Calculated properties

| compound | space group | theory | E_f [eV/atom] |
|---|---|---|---|
| tetragonal Mn2Ni5Ge | P4/mmm, No. 123 | r2SCAN meta-GGA | -0.25 |